Simulation summary

K2Au(IO3)5 (Cmc21)
functional: r2SCAN
effective mass of electrons along the crystallographic a axis: 4.2 m_e
electron effective mass along [010]: 4.6 m_e
conduction-band effective mass along c: 12 m_e